Calculated properties

HSE06 run on RuCo₃NiAg₃ (space group No. 1), P1 ordering, 53% unlike pairs (remark: doubtful: it includes the strain energy of another functional's geometry) finished: configurational energy relative to the ordered P1 structure containing 40% unlike pairs = 7.447 meV per atom